{"compound": "MnFe8Pt3", "space_group": "P2/m, monoclinic", "method": "HISS", "remark": "not the ground state; doubtful: the cell isn't fully relaxed", "N(E) within ~0.4 eV of E_F [states/eV per atom]": 0.282, "spin polarization P close to the Fermi level [%]": -38.92, "largest on-site spin moment [Bohr magnetons]": 4.282}